{"formula": "Zn2PtSr", "sg": "R-3m", "xc": "PET-OMat-S (machine-learned potential)", "wavenumber of the lowest-lying optical phonon at the Brillouin zone centre (negative if imaginary) [cm⁻¹]": 47.26}
{"formula": "Lu2CN2O2", "sg": "P-3m1", "xc": "r2SCAN", "wavenumber of the lowest-lying optical phonon at the Brillouin zone centre (negative if imaginary) [cm⁻¹]": 86.01}
{"formula": "AlCsF4", "sg": "P4/mmm", "xc": "PBEsol", "wavenumber of the lowest-lying optical phonon at the Brillouin zone centre (negative if imaginary) [cm⁻¹]": 80.15}
{"formula": "GaAl6P3As4", "sg": "R3m", "xc": "r2SCAN", "wavenumber of the lowest-lying optical phonon at the Brillouin zone centre (negative if imaginary) [cm⁻¹]": 45.57}
{"formula": "antiperovskite SnCa3O", "sg": "Pm-3m", "case": "-4.5% [111] uniaxial strain, lateral dimensions fixed", "xc": "rev-vdW-DF2", "wavenumber of the lowest-lying optical phonon at the Brillouin zone centre (negative if imaginary) [cm⁻¹]": 115.9}
{"formula": "ordered Sn0.75Ge0.25O2", "sg": "P-4m2", "xc": "PBEsol", "wavenumber of the lowest-lying optical phonon at the Brillouin zone centre (negative if imaginary) [cm⁻¹]": 52.11, "κ_l,avg (300 K) [W/(m K)]": 6.962, "κ_lat ⊥ c at 300 K [W/(m K)]": 8.037, "κ_L along the c axis at 300 K [W/(m K)]": 4.813, "orientation-averaged phonon thermal conductivity at 300 K for isotopically pure material [W/(m K)]": 7.023}
{"formula": "TiMgSiO5", "sg": "Cc", "xc": "r2SCAN", "wavenumber of the lowest-lying optical phonon at the Brillouin zone centre (negative if imaginary) [cm⁻¹]": 85.81, "average electronic part of the relative permittivity": 3.903, "n_∞ (orientational average)": 1.976}
{"formula": "ZrPtNiCu", "sg": "Pmmm", "xc": "PBEsol", "wavenumber of the lowest-lying optical phonon at the Brillouin zone centre (negative if imaginary) [cm⁻¹]": 117.9}
{"formula": "AlCu2Nb", "sg": "P4mm", "xc": "PBEsol", "wavenumber of the lowest-lying optical phonon at the Brillouin zone centre (negative if imaginary) [cm⁻¹]": 141.1, "ρ_ph(300 K) in the ab plane [μΩ·cm]": 10.28, "e-ph resistivity at 300 K (I ∥ c) [μΩ·cm]": 12.46, "electron-phonon coupling parameter": 0.226, "mean free path of electrons at 300 K [nm]": 12.07}
{"formula": "TlCoSi", "sg": "P21/m", "xc": "LDA", "wavenumber of the lowest-lying optical phonon at the Brillouin zone centre (negative if imaginary) [cm⁻¹]": 57.35}
{"formula": "Ba2CuO2F", "sg": "R-3m", "case": "+2% biaxial strain in the (0001) plane, other dimensions held", "xc": "r2SCAN", "wavenumber of the lowest-lying optical phonon at the Brillouin zone centre (negative if imaginary) [cm⁻¹]": 46.38, "average electronic part of the relative permittivity": 3.418, "n_∞ (orientational average)": 1.849, "birefringence Δn (n_e − n_o)": -0.132}
{"formula": "Fr2AsCl5", "sg": "I4mm", "case": "(001) plane strained biaxially by +0.75%", "xc": "PBEsol", "wavenumber of the lowest-lying optical phonon at the Brillouin zone centre (negative if imaginary) [cm⁻¹]": 28.15, "average electronic part of the relative permittivity": 2.982, "n_∞ (orientational average)": 1.727, "birefringence Δn (n_e − n_o)": -0.126}
{"formula": "ScAlO3", "sg": "P21/m", "case": "+3% biaxial strain in the (100) plane", "xc": "PBEsol", "wavenumber of the lowest-lying optical phonon at the Brillouin zone centre (negative if imaginary) [cm⁻¹]": 124.0, "average electronic part of the relative permittivity": 3.594, "n_∞ (orientational average)": 1.896}
{"formula": "tetragonal MoBaO4", "case": "(001) plane strained biaxially by +1.5%", "xc": "r2SCAN", "wavenumber of the lowest-lying optical phonon at the Brillouin zone centre (negative if imaginary) [cm⁻¹]": 80.17, "average electronic part of the relative permittivity": 3.351, "n_∞ (orientational average)": 1.831, "birefringence Δn (n_e − n_o)": -0.007}
{"formula": "ordered Cd0.75Hg0.25Se", "sg": "I-42m", "xc": "r2SCAN", "wavenumber of the lowest-lying optical phonon at the Brillouin zone centre (negative if imaginary) [cm⁻¹]": 30.96}
{"formula": "ordered Mg0.5Zn0.5Se", "sg": "R3m", "case": "(0001) plane strained biaxially by -3%", "xc": "PBEsol", "wavenumber of the lowest-lying optical phonon at the Brillouin zone centre (negative if imaginary) [cm⁻¹]": 47.31, "κ_l,avg (300 K) [W/(m K)]": 11.49, "κ_lat ⊥ c at 300 K [W/(m K)]": 11.77, "κ_L along the c axis at 300 K [W/(m K)]": 10.93, "orientation-averaged phonon thermal conductivity at 300 K for isotopically pure material [W/(m K)]": 12.02}
{"formula": "In4PAsSb2", "sg": "Pmm2", "case": "+1% biaxial strain in the (001) plane, other dimensions held", "xc": "optPBE-vdW", "wavenumber of the lowest-lying optical phonon at the Brillouin zone centre (negative if imaginary) [cm⁻¹]": 36.08}
{"formula": "CdCa3O4", "sg": "Pmmm", "case": "(001) plane strained biaxially by -1%", "xc": "r²SCAN+D3(BJ)-ATM", "wavenumber of the lowest-lying optical phonon at the Brillouin zone centre (negative if imaginary) [cm⁻¹]": 112.9, "average electronic part of the relative permittivity": 3.923, "n_∞ (orientational average)": 1.981}
{"formula": "LuSbI6", "sg": "C2", "case": "-1% biaxial strain in the (001) plane", "xc": "HSE06+D3(BJ)", "wavenumber of the lowest-lying optical phonon at the Brillouin zone centre (negative if imaginary) [cm⁻¹]": 39.31}
{"formula": "InGa2P3", "sg": "I-4m2", "case": "at 8 GPa", "xc": "PBEsol", "wavenumber of the lowest-lying optical phonon at the Brillouin zone centre (negative if imaginary) [cm⁻¹]": 60.42, "κ_l,avg (300 K) [W/(m K)]": 34.45, "κ_lat ⊥ c at 300 K [W/(m K)]": 39.72, "orientation-averaged phonon thermal conductivity at 300 K for isotopically pure material [W/(m K)]": 35.64}
{"formula": "FeCo2", "sg": "C2/c", "case": "+2.4% [010] uniaxial strain, lateral dimensions fixed", "xc": "SevenNet-0 (machine-learned potential)", "wavenumber of the lowest-lying optical phonon at the Brillouin zone centre (negative if imaginary) [cm⁻¹]": 109.5}
{"formula": "ordered Hf0.25Zr0.75Cl2", "sg": "R3m", "xc": "r²SCAN+D3(BJ)", "wavenumber of the lowest-lying optical phonon at the Brillouin zone centre (negative if imaginary) [cm⁻¹]": 126.8}
{"formula": "NbGaO4", "sg": "C2/m", "case": "(010) plane strained biaxially by +3%", "xc": "HSE06", "wavenumber of the lowest-lying optical phonon at the Brillouin zone centre (negative if imaginary) [cm⁻¹]": 118.7}
{"formula": "RhLa2", "sg": "Fm-3m", "xc": "PBEsol", "wavenumber of the lowest-lying optical phonon at the Brillouin zone centre (negative if imaginary) [cm⁻¹]": 85.01}